Computed values

Compound, Symmetry, Case, Theory, Remark, Result
ordered CdTe0.8Se0.2, P3m1, interstitial boron atom, r2SCAN+rVV10, "with one Cd atom pushed out of its site, may include the filling of a band", binding energy E_b of one inserted B atom -3.51 eV
Mn2FeGe3, Cmmm, interstitial B, r²SCAN, -, binding energy E_b of one inserted B atom -1.54 eV; V(host + one B atom) − V(host) 3.5 Å^3; total magnetic moment of the cell with one extra B atom relative to the pristine cell 0.74 μ_B